rutile MgF2 (space group P42/mnm) by r2SCAN+rVV10 → mass density 3.21 g/cm³, E_hull (compound itself excluded from the hull) -3810 meV per atom, cohesive energy 5.07 eV/atom; vs experiment: density = 3.18 g/cm³ (sellaite), cohesive energy = 4.91 eV per atom (heats of formation)
amorphous indium tin germanium oxide (In0.56Sn0.36Ge0.08O1.72) by r2SCAN+rVV10 (remark: a learned potential made the glass) → ρ 6.659 g/cm³, Young's modulus E 113.158 GPa, average cation coordination number 5.679, average bond length d_avg 2.104 Å, energy of formation from the elements -1.780 eV/atom
ordered Ga2Se0.5S2.5 (space group #8) by r2SCAN+D3(BJ) → mass density 4.187 g/cm³, average nearest-neighbor distance 2.314 Å, unit-cell edge length a 18.70 Å, b lattice parameter 3.665 Å, c 5.997 Å, β (conventional cell) 90.97 °
Zr7Y3 glass by r2SCAN (remark: a learned potential made the glass) → ρ 5.786 g/cm³, CN_avg 12.047, average bond length d_avg 3.313 Å, energy of formation from the elements 0.165 eV/atom
amorphous SiAlON (37.4 at.% Si, 4.6 at.% Al, 10.4 at.% O and 47.5 at.% N) by r2SCAN+rVV10 (remark: a learned potential made the glass) → ρ 3.015 g/cm³, Young's modulus E 231.997 GPa, average cation coordination number 4.063, average bond length d_avg 1.746 Å, energy of formation from the elements -1.396 eV/atom
amorphous Si52Y38Ca10 oxide by r2SCAN+rVV10 (remark: a learned potential made the glass) → ρ 3.675 g/cm³, Young's modulus E 89.7 GPa, average cation coordination number 5.19, average bond length d_avg 2.046 Å, energy of formation from the elements -3.37 eV/atom
Li2LuCu2Te4 (space group #166) by r2SCAN+D4 → mass density 6.40 g/cm³, E_hull (compound itself excluded from the hull) 33 meV per atom, DOS at EF 0.37 per eV per atom
KLaTl2I6 (space group #146) by HSE06 → mass density 4.430 g/cm³, average nearest-neighbor distance 3.282 Å, unit-cell edge length a 8.758 Å, c 22.82 Å, average distance from the K site to its 6 nearest neighbors 3.565 Å
In5Al2N3Sb4 (space group #160) by r2SCAN → mass density 5.628 g/cm³, average nearest-neighbor distance 2.398 Å, unit-cell edge length a 4.065 Å, c 71.58 Å, average distance from the Sb site to its 4 nearest neighbors 2.676 Å
amorphous Se-Te-As (7 at.% Te and 6 at.% As, balance Se) by r2SCAN+rVV10 (remark: a learned potential made the glass) → ρ 4.322 g/cm³, Young's modulus E 12.536 GPa, CN_avg 2.080, average bond length d_avg 2.400 Å, energy of formation from the elements 0.078 eV/atom
Hf4Al3 (space group P6/mmm) by r2SCAN → mass density 9.90 g/cm³, E_hull (compound itself excluded from the hull) -44 meV per atom, cohesive energy 5.62 eV/atom, DOS at EF 0.33 per eV per atom; vs experiment: density = 9.844 g/cm³ (X-ray)
Sc4FePt (space group C2/c) by r2SCAN → mass density 5.88 g/cm³
ZnNiFe4O8 (space group #216) by r2SCAN+U → mass density 5.23 g/cm³, E_hull (compound itself excluded from the hull) 61 meV per atom; vs experiment: Zn0.5Ni0.5Fe2O4 (alloy, spinel, Fd-3m): density = 5.35 g/cm³ (ceramic, 298 K, X-ray density, X-ray diffraction)
alpha-Mg2C3 by r2SCAN → mass density 2.24 g/cm³, E_hull (compound itself excluded from the hull) 59 meV per atom, cohesive energy 5.19 eV/atom; vs experiment: density = 2.21 g/cm³ (X-ray density)
Mg2TaN3 (space group P21/c) by PBEsol → mass density 7.27 g/cm³, E_hull (compound itself excluded from the hull) -164 meV per atom
YFe3Ir2 (space group P6/mmm) by r2SCAN → mass density 10.82 g/cm³, E_hull (compound itself excluded from the hull) 166 meV per atom, cohesive energy 5.67 eV/atom, DOS at EF 0.93 per eV per atom